Crystal & Space group & System & Functional & Remark & Result \\
\hline
Ac2Ti2O5S2 & I4/mmm & - & r2SCAN shifted to the HSE06 gap & - & theoretical absorption onset energy minus bandgap 0.65 eV; direct-transition absorption onset at α = 10 × 10⁴ cm⁻¹ 3.78 eV; α_dir(589 nm) 0.26 per μm; photovoltaic efficiency limit of a 0.5 μm film from direct optical transitions 10.9 % \\
CaMnF4 & P4/nbm & - & HSE06 & - & maximum absolute site-projected moment within Mn spheres 4.24 Bohr magnetons \\
ordered Hg0.2Cd0.8Te & R3m & - & HSE06+D3 & - & formation energy per atom -0.41 eV per atom \\
Cd3Mg3S2Te4 & P3m1 & - & r2SCAN & - & Voigt–Reuss–Hill shear modulus 14.48 GPa; isotropic Young's modulus in the Voigt–Reuss–Hill (VRH) scheme 39.11 GPa; elastic stiffness constant C11 63.70 GPa; elastic stiffness constant C12 34.93 GPa; elastic stiffness constant C13 30.51 GPa \\
LiPt4Ni2Pd2 & Imm2 & - & PBEsol & - & net magnetic moment μ 0.18 μ_B/atom \\
Re3P4 & C2/m & - & r2SCAN & - & single-crystal elastic constant C44 162 GPa; single-crystal elastic constant C55 174 GPa; single-crystal elastic constant C66 169 GPa; single-crystal elastic constant C15 -42.3 GPa; single-crystal elastic constant C25 21.8 GPa; single-crystal elastic constant C35 2.5 GPa \\
ordered CuGe0.5Si0.5As2 & I-4 & - & r2SCAN & - & interband contribution to ε2 at 3 eV 8.6; interband contribution to ε2 at 5 eV 10 \\
Zn4P6ON12 & I-43m & substitutional S impurity at the N site & r2SCAN with HSE06 band edges & further charges may be stable & (+1/-1) transition level above the valence band 3.79 eV; (+1/-1) transition level below the conduction band 0.84 eV \\